## CaHI2 (space group C2/m)
r2SCAN+rVV10 results
electron effective mass: 1.00 electron masses

## AgSeO2F (space group P2_1/m)
PBEsol results
electron effective mass: 0.68 electron masses

## CdY2SiO6 (space group R-3)
AM05 results
electron effective mass: 0.47 electron masses

## Ag2SiSe3 (space group Cmc21)
r2SCAN+rVV10 results
electron effective mass: 0.16 electron masses

## MgPb2Sn2Te5 (space group R3m)
r2SCAN results
electron effective mass: 0.15 electron masses

## C5H12N2S (space group P2_1/c), pressurized to 0.5 GPa
MS0 results
remark: doubtful
electron effective mass: 3.48 electron masses

## ordered Sr2FeW0.2Mo0.8O6 (space group P-1)
r2SCAN+U results
electron effective mass: 1.70 electron masses

## magnesium metagermanate (space group Pmma)
r2SCAN results
electron effective mass: 0.36 electron masses